crystal & theory & remark & Cr spin moment [μB] \\
\hline
spinel CdCr$_{2}$Se$_{4}$ & r²SCAN+D3 & D3 may have made this false & 2.93 \\